Computed values

| Formula | Symmetry | Functional | Result |
|---|---|---|---|
| TiNbN2 | #123 | PBE | cell volume V 41.31 Å³; number of atoms in the cell 4 |
| Ga5AlN6 | Cmmm | MACE-MPA-0 (machine-learned potential) | cell volume V (Z = 2) 227.7 Å³; volume per atom 9.486 Å³ |
| C49 hafnium disilicide | #63 | PBE | cell volume V 196.6 Å³; number of atoms in the cell 12; volume per atom 16.39 Å³ |
| La3SbN | #65 | r2SCAN+rVV10 | cell volume V 521.6 Å³; number of atoms in the cell 20 |
| PtIn2 | #225 | PET-OMat-S (machine-learned potential) | cell volume V 270.5 Å³; number of formula units Z 4 |
| Nb3ZrBi2P2 | #156 | r2SCAN+SOC | cell volume V 161.8 Å³; number of formula units Z 1 |
| FeCoNi2 | #139 | r2SCAN | cell volume V 86.72 Å³; number of atoms in the cell 8; volume per atom 10.84 Å³ |
| Sn2TiGeS4Se4 | #5 | PBEsol | cell volume V 646.5 Å³; number of atoms in the cell 24; volume per atom 26.94 Å³ |